Computed values

Na3BP2O8 (C2/c)
functional: r2SCAN shifted to the HSE06 gap
threshold energy for direct absorption of 1 per micrometer: 7.92 eV
calculated blueshift of the absorption onset from the bandgap: 0.72 eV
threshold energy for direct absorption of 10 per micrometer: 8.87 eV
589 nm absorption coefficient due to k-conserving transitions: 0.00 per μm
ideal PCE at 0.5 μm absorber thickness (direct transitions only): 0.0 %

PbO (Aem2)
functional: r2SCAN+rVV10 shifted to the HSE06 gap
threshold energy for direct absorption of 1 per micrometer: 2.81 eV
calculated blueshift of the absorption onset from the bandgap: 0.24 eV
threshold energy for direct absorption of 10 per micrometer: 3.14 eV
589 nm absorption coefficient due to k-conserving transitions: 0.00 per μm
ideal PCE at 0.5 μm absorber thickness (direct transitions only): 6.2 %

BaBe$_2$O$_4$Zn (P$\bar{6}$2c, #190)
functional: r2SCAN shifted to the HSE06 gap
threshold energy for direct absorption of 1 per micrometer: 4.79 eV
calculated blueshift of the absorption onset from the bandgap: 0.41 eV
threshold energy for direct absorption of 10 per micrometer: 5.33 eV
589 nm absorption coefficient due to k-conserving transitions: 0.00 per μm
ideal PCE at 0.5 μm absorber thickness (direct transitions only): 0.0 %

BrClHRb (Cm, #8)
functional: r2SCAN+rVV10 shifted to the HSE06 gap
threshold energy for direct absorption of 1 per micrometer: 5.92 eV
calculated blueshift of the absorption onset from the bandgap: 0.04 eV
threshold energy for direct absorption of 10 per micrometer: 6.76 eV
589 nm absorption coefficient due to k-conserving transitions: 0.00 per μm
ideal PCE at 0.5 μm absorber thickness (direct transitions only): 0.0 %

C$_{13}$H$_{19}$N$_5$O$_3$ (P$\bar{1}$, #2)
functional: r2SCAN+rVV10 shifted to the HSE06 gap
threshold energy for direct absorption of 1 per micrometer: 4.76 eV
calculated blueshift of the absorption onset from the bandgap: 0.05 eV
threshold energy for direct absorption of 10 per micrometer: 4.80 eV
589 nm absorption coefficient due to k-conserving transitions: 0.00 per μm
ideal PCE at 0.5 μm absorber thickness (direct transitions only): 0.0 %

CsCu$_2$I$_4$Tl (I222, #23)
functional: r2SCAN+rVV10 shifted to the HSE06 gap
threshold energy for direct absorption of 1 per micrometer: 3.85 eV
calculated blueshift of the absorption onset from the bandgap: 0.07 eV
threshold energy for direct absorption of 10 per micrometer: 3.87 eV
589 nm absorption coefficient due to k-conserving transitions: 0.00 per μm
ideal PCE at 0.5 μm absorber thickness (direct transitions only): 0.2 %

Ca$_2$Mn$_2$O$_2$SSe (Cm, #8)
functional: r2SCAN shifted to the HSE06 gap
threshold energy for direct absorption of 1 per micrometer: 3.49 eV
calculated blueshift of the absorption onset from the bandgap: 0.13 eV
threshold energy for direct absorption of 10 per micrometer: 3.80 eV
589 nm absorption coefficient due to k-conserving transitions: 0.00 per μm
ideal PCE at 0.5 μm absorber thickness (direct transitions only): 1.3 %

Sb2O3 (C2/m)
functional: r2SCAN+rVV10 shifted to the HSE06 gap
threshold energy for direct absorption of 1 per micrometer: 2.87 eV
calculated blueshift of the absorption onset from the bandgap: 0.30 eV
threshold energy for direct absorption of 10 per micrometer: 3.20 eV
589 nm absorption coefficient due to k-conserving transitions: 0.00 per μm
ideal PCE at 0.5 μm absorber thickness (direct transitions only): 5.3 %